Computed values

CoNi2Cu2 in R-3m
functional: r²SCAN
remark: the magnetic order is undecided
magnetic moment: 3.2 μB per formula unit

CoNi3 in R-3m
functional: r2SCAN+rVV10
magnetic moment: 3.94 μB per formula unit

La4Pb2Ru in I-42d
functional: r²SCAN
magnetic moment: 0.00 μB per formula unit

CoScSi in Pnma
functional: r²SCAN
magnetic moment: 0.00 μB per formula unit

MgCuMn4O8 in F-43m
functional: PBEsol
remark: another spin order may be lower
magnetic moment: 9.03 μB per formula unit

Cu4RbSe3 in P4/mmm
functional: r2SCAN+rVV10
magnetic moment: 0.00 μB per formula unit

BrClSr in P3m1
functional: HSE06+D3
magnetic moment: 0.00 μB per formula unit

Ba3Mg2Bi4 in C2/m
functional: r2SCAN+rVV10
magnetic moment: 0.00 μB per formula unit

CSi in Pm
functional: r²SCAN
magnetic moment: 0.00 μB per formula unit

Hf2Fe2RhPdAl2 in P-4m2
functional: LDA
magnetic moment: 0.00 μB per formula unit

Cr3GeNa3O8 in P2/m
functional: r²SCAN
remark: another spin order may be lower
magnetic moment: 3.0 μB per formula unit

CdCrF6Rb in Imma
functional: r2SCAN+U
magnetic moment: 0.00 μB per formula unit

Sr2AgFeO5 in Ima2
functional: r2SCAN+U
magnetic moment: 0.00 μB per formula unit

OsGa2 in I4/mmm
functional: r²SCAN
magnetic moment: 0.00 μB per formula unit

AlInPd2 in P2_1
functional: r²SCAN
magnetic moment: 0.00 μB per formula unit

Co2Mo2Si2Zr3 in P-6m2
functional: r²SCAN
remark: the magnetic order is undecided
magnetic moment: 3.56 μB per formula unit

gamma-glycine (C2H5O2N)
functional: vdW-DF2
magnetic moment: 0.00 μB per formula unit

N4VZr4 in I4/m
functional: r²SCAN
magnetic moment: 0.00 μB per formula unit

Pu4LaCo3 in I4/mcm
functional: PBEsol+SOC
remark: another spin order may be lower
magnetic moment: 17.52 μB per formula unit

CrMnSe2 in P4/mmm
functional: PBE
remark: another spin order may be lower
magnetic moment: 8.59 μB per formula unit

FeHO2 in R3m
functional: r2SCAN+U+rVV10
magnetic moment: 0.00 μB per formula unit

Al3Co3Cu in R3m
functional: GAM
remark: another spin order may be lower
magnetic moment: 4.11 μB per formula unit

Co7GeSi in P3m1
functional: WC
remark: another spin order may be lower
magnetic moment: 8.75 μB per formula unit

SbSe2 in C2/m
functional: optB86b-vdW
magnetic moment: 0.00 μB per formula unit